Q: What does self-consistent phonons (a learned potential corrected by r2SCAN, on DFT's structure as the potential relaxed it when warm) give for LuRhO3 perovskite (temperature: 300)?
A: The vibrational entropy at 300 K by SCPH in a potential corrected to r2SCAN is 102.0 J/(mol K), the temperature from which it is stable by SCPH in a potential corrected to r2SCAN is 0.0 K and the anharmonicity σ, without zero-point motion, at 300 K by SCPH in a potential corrected to r2SCAN is 0.19.

Q: What does PET-OMAD-S (machine-learned potential) give for half-Heusler LiCdAs in No. 216?
A: The lowest optical phonon at the zone centre (negative if imaginary) is 153.9 cm⁻¹, the mean linear thermal expansion coefficient at 300 K is 20.25 10⁻⁶/K, the mean Grüneisen parameter at 300 K is 1.550, the heat capacity at constant pressure at 300 K is 72.12 J/(mol K) and the entropy at 298.15 K is 105.33 J/(mol K).